Calculated properties

Zn2MnV3O8 (space group C2/m); r2SCAN+U (remark: has imaginary modes; without LO-TO splitting); highest optical phonon frequency at Γ: 673 cm-1
monoclinic AsP$_5$ (space group Cm); r2SCAN+rVV10 (remark: without LO-TO splitting); highest optical phonon frequency at Γ: 478 cm-1